Crystal & Space group & Method & Remark & Result \\
\hline
RbCuCrF6 & C2 & r2SCAN+U & - & hull distance 16 meV per atom; theoretical density 3.88 g/cc \\
DyFe3(BO3)4 & P3121, No. 152 & r2SCAN+U & 4f levels left out & hull distance 19 meV per atom; theoretical density 4.74 g/cc; total magnetization excluding 4f moments 0.00 μB per formula unit \\